Calculated properties

B3LYP predicts that K₂AgIn₃Se₆ (C2/c) has a unit cell volume (Z = 8) of 3145 Å³ and a volume per atom of 32.76 Å³.
MACE-MPA-0 (machine-learned potential) predicts that Ti2V2CN (Imm2) has a unit cell volume of 145.6 Å³ and a number of atoms in the cell of 12.